First-principles data

We ran r2SCAN on tetragonal ZnAgCaF₆ (space group P4₂nm, #102) and found that its avg. spin mag. moment per Ag (own + induced) is 1 μ_B. We ran r2SCAN on tetragonal ZrMg₂S₄ (space group P4₁22, #91) and found that its E_hull is 22 meV per atom, its crystal binding energy relative to isolated atoms is 4.69 eV atom⁻¹ and its density ρ is 2.93 g/cm^3. We ran r2SCAN on Suzuki phase CdNa₆Cl₈ and found that its bulk modulus B is 23 GPa. We ran r²SCAN+rVV10 on triclinic C₁₄H₁₄Cl₂CuN₂O₂ (space group P1̄, #2) and found that its principal EFG component Vzz at the Cl site is 11.5 ×10²¹ V/m², its EFG asymmetry (Cl) is 0.13, its absolute value of the nuclear quadrupole coupling constant of chlorine is 22.8 MHz and its highest Cl NQR frequency is 11.4 MHz. When rhombohedral Sr₆ScAlB₆O₁₈ (space group R3̄, #148) (at 300 K) is calculated with r2SCAN, the cubic anharmonic force as a percentage of the harmonic force at classical thermal displacements is 13, the percentage contribution of four-phonon processes to the scattering of heat-carrying phonons is 6 and the percentage contribution of tunneling to thermal conductivity is 14. We ran r2SCAN on NiPd3 (space group Cmcm) and found that its heat of formation is 0.01 eV atom⁻¹. We ran HSE12 on triclinic AlGaCdSSe₃ (space group P1, #1) (+2% biaxial strain in the (001) plane) and found that its calculated bandgap is 3.17 eV. When tetragonal Co₂FeTi₃ (space group P4/mmm, #123) is calculated with r²SCAN+SOC, the Co orbital magnetic moment (spin quantization axis along c) is 0.040 μ_B and the orbital contribution to the Co magnetic moment with spins oriented along the a axis is 0.040 μ_B.